C₂N₂NiSSe in Cm (-1.5% uniaxial deformation along [010]) was studied in PBEsol+DMFT, where its largest persistent d-electron local moment in the paramagnet equals 1.745 Bohr magnetons and its max. d-shell μ_inst equals 1.833 Bohr magnetons.
FeIr4ZnGa2 in P4/mmm was studied in PBEsol+DMFT, where its largest persistent d-electron local moment in the paramagnet equals 2.906 Bohr magnetons and its max. d-shell μ_inst equals 3.052 Bohr magnetons.
Within PBEsol+DMFT, Cr4Zn2CAs in P-3m1 is found to have a largest persistent d-electron local moment in the paramagnet of 1.517 Bohr magnetons, a max. d-shell μ_inst of 2.565 Bohr magnetons and a quasiparticle mass enhancement 1/Z of 1.955.
Ni₅Si in C2/m (at the lattice parameters of Cu₅Si) was studied in PBEsol+DMFT, where its largest persistent d-electron local moment in the paramagnet equals 0.213 Bohr magnetons, its max. d-shell μ_inst equals 1.031 Bohr magnetons and its quasiparticle mass enhancement 1/Z equals 1.881.
Within PBEsol+DMFT, Ga₂Ti₅Zn in I4/mmm is found to have a largest persistent d-electron local moment in the paramagnet of 0.251 Bohr magnetons, a max. d-shell μ_inst of 1.702 Bohr magnetons and a quasiparticle mass enhancement 1/Z of 1.253.
Co2Ag5Al in P4mm was studied in PBEsol+DMFT, where its largest persistent d-electron local moment in the paramagnet equals 1.884 Bohr magnetons and its max. d-shell μ_inst equals 1.973 Bohr magnetons.
Within PBEsol+DMFT, CoTi2Se4 in C2/m is found to have a largest persistent d-electron local moment in the paramagnet of 0.862 Bohr magnetons, a max. d-shell μ_inst of 1.562 Bohr magnetons and a quasiparticle mass enhancement 1/Z of 2.197.
Cr substituting for Ag in delafossite AgAlO2 in R-3m (7.69% Cr) was studied in PBEsol+DMFT, where its largest persistent d-electron local moment in the paramagnet equals 4.621 Bohr magnetons and its max. d-shell μ_inst equals 4.663 Bohr magnetons.